AlWMo2Co12 in P-6m2; PET-OMat-S (machine-learned potential); volume of the conventional unit cell: 182.7 Å³; number of formula units Z: 1
Ca3Mg4Pd4 in Immm; r2SCAN; volume of the conventional unit cell (22 atoms): 476.7 Å³
Al2S3 in Imm2; r2SCAN+rVV10; unit cell volume (Z = 2): 214.4 Å³; volume per atom: 21.44 Å³
SrCo2Ge2 in I4/mmm; PBE; volume of the unit cell: 178.4 Å³; number of formula units Z: 2
Zr4CdTl in I41/amd; r2SCAN+rVV10; cell volume (Z = 4): 534.7 Å³
CdZn4Se5 in I-4m2; PET-OMat-S (machine-learned potential); volume of the conventional unit cell (20 atoms): 495.9 Å³; volume per atom: 24.80 Å³
NiAs-type PtPb; PET-OMat-S (machine-learned potential); volume of the conventional unit cell: 92.98 Å³; number of atoms in the cell: 4
WGeSi in I4mm; PBEsol; volume of the conventional unit cell: 84.85 Å³; number of atoms in the cell: 6
Li2LaGdNb20O32 in P1; r2SCAN; unit cell volume (Z = 1): 729.1 Å³; volume per atom: 13.02 Å³
Tb2Tc3Ga in R-3m; r2SCAN; unit cell volume (hexagonal axes, 18 atoms): 328.7 Å³; volume per atom: 18.26 Å³
TiHCl in R-3m; r2SCAN+rVV10; unit cell volume (hexagonal axes, Z = 6): 234.0 Å³; volume per atom: 13.00 Å³
Co2FeCd in P4/mmm; PBEsol; cell volume V: 50.61 Å³; number of formula units Z: 1